{"compound": "KCuFeF6", "space_group": "P21/c", "method": "DFT (r2SCAN)", "conventional cell volume [Å³]": 496.8, "number of atoms in the cell": 36, "volume per atom [Å³]": 13.80}
{"compound": "NdB2C", "space_group": "R-3m", "method": "DFT (r2SCAN)", "cell volume (hexagonal axes) [Å³]": 443.9, "number of formula units Z": 9, "volume per atom [Å³]": 12.33}
{"compound": "Hf6InGaN", "space_group": "P3m1", "method": "r2SCAN+D3(BJ)", "unit cell volume (Z = 1) [Å³]": 167.4, "volume per atom [Å³]": 18.60}
{"compound": "Ba2PdGe2", "space_group": "C2/m", "method": "DFT (r2SCAN)", "conventional cell volume [Å³]": 581.2, "number of atoms in the cell": 20}
{"compound": "antifluorite Li2Se", "method": "DFT-PBEsol", "unit cell volume (12 atoms) [Å³]": 210.1}
{"compound": "Zr2Cu", "space_group": "C2/m", "method": "DFT (r2SCAN)", "unit cell volume [Å³]": 233.8, "number of formula units Z": 4}
{"compound": "wolframite-type MgWO4", "space_group": "P2/c", "method": "SCAN", "volume of the unit cell [Å³]": 130.3, "number of formula units Z": 2, "volume per atom [Å³]": 10.86}
{"compound": "NaCrSe2", "space_group": "P-3m1", "method": "PET-OMat-S (machine-learned potential)", "unit cell volume (Z = 1) [Å³]": 84.99}
{"compound": "InGaAl2Sb4", "space_group": "Cm", "method": "PET-OMat-S (machine-learned potential)", "volume of the conventional unit cell [Å³]": 506.7, "number of formula units Z": 2}
{"compound": "Cs2BH4", "space_group": "P21/m", "method": "r2SCAN+rVV10", "unit cell volume [Å³]": 410.5, "number of formula units Z": 2}
{"compound": "Sn2Ge2TeSe3", "space_group": "Cm", "method": "DFT-PBEsol", "unit cell volume [Å³]": 403.6, "number of formula units Z": 2, "volume per atom [Å³]": 25.22}
{"compound": "PdMnO2", "space_group": "R-3m", "method": "PET-OMat-S (machine-learned potential)", "conventional cell volume (hexagonal axes) [Å³]": 147.6, "number of formula units Z": 3}
{"compound": "full-Heusler NbFe2Al", "space_group": "Fm-3m", "method": "OFR2", "unit cell volume (16 atoms) [Å³]": 200.3}
{"compound": "Zr3Se4S2", "space_group": "C2/m", "method": "DFT (r2SCAN)", "volume of the unit cell (Z = 2) [Å³]": 469.8}
{"compound": "L21 TaRu2Al", "method": "WC", "conventional cell volume (16 atoms) [Å³]": 232.1}
{"compound": "Ag3HfF7", "space_group": "R3m", "method": "PET-MAD-S 1.6 (machine-learned potential)", "unit cell volume (hexagonal axes) [Å³]": 461.3, "number of atoms in the cell": 33}